hexagonal calcium monosulfide (space group P63/mmc, no. 194), uniaxial strain ε = -1% along [11-20] by r²SCAN → unit-cell edge length c 6.916 angstrom, volumetric mass density 2.563 g/cm3, mean distance to the closest neighbouring atom 2.859 angstrom, minimum first-shell distance around S 2.859 angstrom, distance from S to its farthest first-shell neighbor 2.868 angstrom, ⟨ε_⊥⟩ 0.223 % [observed: unstrained CaS (oldhamite, cubic, Fm-3m): density 2.59 g/cm³]
DyAlO3 (space group R-3c) by GGA-PBEsol (remark: doubtful) → unit-cell edge length c 12.62 angstrom